{"compound": "Ta6BSi2", "space_group": "P-62m, #189", "method": "r2SCAN+rVV10", "volume of the conventional unit cell [Å³]": 137.1, "number of formula units Z": 1}
{"compound": "Cs2RbBi2Ta3O12", "space_group": "C2/m, #12", "method": "r2SCAN+rVV10", "volume of the conventional unit cell [Å³]": 770.0, "number of atoms in the cell": 40}
{"compound": "CsTlK2S2", "space_group": "Pmn2_1, #31", "method": "SCAN", "volume of the conventional unit cell [Å³]": 387.5, "number of atoms in the cell": 12}
{"compound": "KO3Br", "space_group": "R3m, #160", "method": "DFT (PBE)", "volume of the conventional unit cell (hexagonal axes) [Å³]": 278.5, "number of atoms in the cell": 15, "volume per atom [Å³]": 18.56}
{"compound": "LaFe2P2", "space_group": "I4/mmm, #139", "method": "DFT (PBEsol)", "volume of the conventional unit cell [Å³]": 152.8, "number of atoms in the cell": 10}
{"compound": "PbSbO2I", "space_group": "Cmcm, #63", "method": "rSCAN", "volume of the conventional unit cell [Å³]": 438.0, "number of atoms in the cell": 20}
{"compound": "RbCoO2", "space_group": "I-42d", "method": "DFT (r2SCAN)", "volume of the conventional unit cell [Å³]": 254.1, "number of formula units Z": 4}
{"compound": "IrCo2Si6", "space_group": "P-3m1, #164", "method": "DFT (PBEsol)", "volume of the conventional unit cell [Å³]": 120.3, "number of formula units Z": 1}
{"compound": "cesium hexaiodostannate double perovskite", "method": "DFT (r2SCAN)", "volume of the conventional unit cell [Å³]": 1660, "number of atoms in the cell": 36, "volume per atom [Å³]": 46.11}
{"compound": "Ag7Sb9O25", "space_group": "R3m, #160", "method": "DFT (r2SCAN)", "volume of the conventional unit cell (hexagonal axes) [Å³]": 1622, "number of atoms in the cell": 123, "volume per atom [Å³]": 13.19}
{"compound": "Hf2PdNiSi2", "space_group": "R3m, #160", "method": "HISS", "volume of the conventional unit cell (hexagonal axes) [Å³]": 305.9, "number of formula units Z": 3}
{"compound": "GeSc2Te4", "space_group": "I-4m2, #119", "method": "DFT (PBEsol)", "volume of the conventional unit cell [Å³]": 389.3, "number of atoms in the cell": 14}
{"compound": "K4SnGeSe2Te2", "space_group": "Pm, #6", "method": "HISS", "volume of the conventional unit cell (10 atoms) [Å³]": 379.1}
{"compound": "tetragonal BaTiO3", "space_group": "P4mm", "method": "SevenNet-0 (machine-learned potential)", "volume of the conventional unit cell [Å³]": 67.90, "number of formula units Z": 1}
{"compound": "MoRuBe2", "space_group": "Fm-3m, #225", "method": "DFT (PBE)", "volume of the conventional unit cell [Å³]": 181.9, "number of formula units Z": 4, "volume per atom [Å³]": 11.37}
{"compound": "Al2VO5", "space_group": "C2/c, #15", "method": "DFT (r2SCAN)", "volume of the conventional unit cell [Å³]": 293.1, "number of atoms in the cell": 32, "volume per atom [Å³]": 9.160}
{"compound": "C4F6", "space_group": "R-3m", "method": "DFT (LDA)", "volume of the conventional unit cell (hexagonal axes) [Å³]": 362.4, "number of atoms in the cell": 30}
{"compound": "AlInSb2", "space_group": "P-4m2, #115", "method": "DFT (LDA)", "volume of the conventional unit cell [Å³]": 123.1, "number of formula units Z": 1, "volume per atom [Å³]": 30.76}
{"compound": "Sn2BiTe", "space_group": "R-3m, #166", "method": "r2SCAN+rVV10", "volume of the conventional unit cell (hexagonal axes, 12 atoms) [Å³]": 371.2}
{"compound": "Ge2VO6", "space_group": "C2/c, #15", "method": "r2SCAN+U", "volume of the conventional unit cell [Å³]": 453.2, "number of formula units Z": 4, "volume per atom [Å³]": 12.59}
{"compound": "Ti2CrIr", "space_group": "P4/mmm, #123", "method": "hybrid DFT (HSE06)", "volume of the conventional unit cell (4 atoms) [Å³]": 56.01, "volume per atom [Å³]": 14.00}
{"compound": "LiNdO2", "space_group": "P2_1/c, #14", "method": "hybrid DFT (HSE06)", "volume of the conventional unit cell (Z = 4) [Å³]": 196.8, "volume per atom [Å³]": 12.30}
{"compound": "Cd2SnGeAs4", "space_group": "P1, #1", "method": "DFT (r2SCAN)", "volume of the conventional unit cell (16 atoms) [Å³]": 434.4}
{"compound": "SbGa3Se4Te2", "space_group": "Cm, #8", "method": "PET-MAD-S 1.6+D3(BJ) (machine-learned potential)", "volume of the conventional unit cell (20 atoms) [Å³]": 573.1, "volume per atom [Å³]": 28.66}